Compound & Space group & Theory & Remark & Result \\
\hline
MgHg$_4$Zn$_3$S$_8$ & P3m1 & PBEsol+D3(BJ) & doubtful: it includes the strain energy of another functional's geometry & ΔH$_f$ -0.71 eV/atom \\
Ru$_2$Ni & I4/mmm & PET-OMat-S (machine-learned potential) & - & second-order elastic constant C$_{44}$ 170.3 GPa; Poisson's ratio from the Hill-averaged bulk and shear moduli 0.283; speed of sound (longitudinal, polycrystalline) 6.067 km/s; v$_t$ (polycrystal) 3.336 km/s; Debye characteristic temperature from elastic data 471.8 K \\